First-principles data

The (102) facet of TiTaMo₄ intermetallic (P4/mmm) was studied in r2SCAN, where its work function equals 4.26 eV.
Within r2SCAN+rVV10 shifted to the HSE06 gap, calcium cadmium bromide (Ca₂CdBr₆) (C2/m) is found to have an onset of direct absorption at 1 per μm of 4.57 eV, a computed onset above band gap of 0.20 eV, an onset of direct absorption at 10 per μm of 5.23 eV, a direct absorption at 589 nm of 0.00 per μm and an efficiency of an ideal solar cell 0.5 μm thick by direct absorption of 0.0 %.
Within r2SCAN + SOC, valence-band holes in yttrium aluminum tungsten oxide (YAlWO₆) (P-31c) is found to have a Seebeck coefficient at 600 K (doping 1e+18 per cm³) of 817 μV/K, a Seebeck coefficient at 600 K (doping 1e+19 per cm³) of 619 μV/K, a Seebeck coefficient at 600 K (doping 1e+20 per cm³) of 420 μV/K and a Seebeck coefficient at 600 K (doping 1e+21 per cm³) of 224 μV/K.
Ba₂Ni₂In₃ intermetallic (C2/m) was studied in r2SCAN, where its volume equals 25.8 Å³ per atom.
Within HSE06, GaAl5P5As (Cm) (-1% biaxial strain in the (001) plane) is found to have a computed smallest direct gap of 2.429 eV.
HfZn2Ge2 (Cmcm) was studied in r2SCAN, where its interband ε2 (0.5 eV) equals 48, its interband ε2 (0.75 eV) equals 42, its interband ε2 (1 eV) equals 51, its interband ε2 (1.25 eV) equals 43, its interband ε2 (1.5 eV) equals 39 and its interband ε2 (2 eV) equals 32.
Ga₂AlAsSe₃ (P1) was studied in r2SCAN, where its volume equals 24.2 Å³ per atom.
Within optB86b-vdW, CsLiAl₄Sb₂Te₄ (I-4m2) is found to have a density of 4.34 g/cm³ and an energy above competing phases of 26 meV/atom.
Within r2SCAN+rVV10, antimony sulfoiodide (Pnma) (remark: has imaginary modes) is found to have a most imaginary phonon frequency of -9 cm-1, a highest phonon frequency of 326 cm-1 and a highest longitudinal phonon frequency at gamma of 326 cm-1.
V₆MnCo intermetallic (Cmmm) (+0.75% (010) biaxial strain) was studied in PBEsol, where its density of states within about 0.4 eV of the Fermi level equals 0.891 states/eV per atom, its energy relative to the unstrained cell equals 1.953 meV/atom and its mean in-plane stress, positive in tension equals 3.337 GPa.
Se on Sb's site in Ca2AuSb (Fm-3m) was studied in r2SCAN+rVV10 with HSE06 band edges, where its transition level above valence band (+1/0) equals 0.31 eV and its transition level below conduction band (+1/0) equals 0.05 eV.
La₂MgO₂Se₂ (P-4m2) was studied in r2SCAN, where its electronic permittivity equals 5.19, its lowest optical vibration at Γ equals 70 cm⁻¹ and its highest vibration at Γ, with the longitudinal shift equals 544 cm⁻¹.
Within r2SCAN, tantalum vanadium antimonide (Ta₃V₃Sb₂) (R32) is found to have a states at Fermi level with spin-orbit coupling of 0.38 per eV per atom.
Within r2SCAN, Nb2Ni3Ga (P63/mmc) is found to have a log moment slope with log volume of 2.77 and a hydrostatic bulk modulus of 200 GPa.
Y₃RuSn₃ intermetallic (C2/m) was studied in r2SCAN, where its mean Bader charge (Y) equals 1.59 e, its mean Bader charge (Ru) equals -1.43 e and its mean Bader charge (Sn) equals -1.12 e.
Within r2SCAN+rVV10 with HSE06 band edges, Mg on Al's site in In3AlAs4 (P-43m) is found to have a transition level above valence band (0/-1) of 0.04 eV and a transition level below conduction band (0/-1) of 0.99 eV.
Within r2SCAN, the (10-10) surface of RhCu2 (P-3m1) (ending in half a plane of Rh over Cu) is found to have a work function of 4.72 eV.
Within r2SCAN, Ba3PaTi2O9 (P-3m1) is found to have a magnetisation of 0.055 T and a spin polarisation at Fermi level of 100 %.
Within r2SCAN+rVV10 with HSE06 band edges, Sn vacancy in Ga4SnSb2Se (I-42m) is found to have a transition level above valence band (0/-1) of 0.00 eV, a transition level below conduction band (0/-1) of 0.67 eV, a transition level above valence band (-1/-2) of 0.32 eV and a transition level below conduction band (-1/-2) of 0.35 eV.
the YGeBi(001) surface (Cmcm) (12.4 Å thick film) was studied in vdW-DF-cx, where its computed band gap equals 0.00 eV.
the Ge₂Te₃(10-11) surface (P-31m) (Te-terminated, with Ge beneath) was studied in r2SCAN+rVV10, where its tensile surface stress averaged over directions equals 0.1 N/m.
Within SevenNet-0 (machine-learned potential), Ba2SrO3 (Immm) is found to have a lowest optical phonon at the zone centre (negative if imaginary) of 70.28 cm⁻¹.
Within r2SCAN+rVV10, P4/mmm TiAl(110) on R-3m TlErS2(0001) is found to have a shortest distance across of 2.78 Å and an interface dipole of 0.693 eV.
Within r2SCAN, AgTa(AsO₄)₂ (P-3m1) is found to have a mean Bader basin volume (Ag) of 18.5 Å³, a mean Bader basin volume (Ta) of 8.8 Å³, a mean Bader basin volume (As) of 7.4 Å³ and a mean Bader basin volume (O) of 15.3 Å³.